DFT results

Formula  Space group  Functional  Result
Ba2NiPdO5 (barium nickel palladium oxide)  Cmc21, no. 36  r2SCAN+U  stiffness coefficient c44 32.4 GPa; stiffness coefficient c55 43.3 GPa; stiffness coefficient c66 42.3 GPa
intermetallic TiVIn2  P4/mmm, no. 123  r²SCAN  interband ε2 at 0.5 eV 40; interband ε2 at 0.75 eV 34; interband ε2 at 1 eV 24; interband ε2 at 1.25 eV 16; interband ε2 at 1.5 eV 17; interband ε2 at 2 eV 22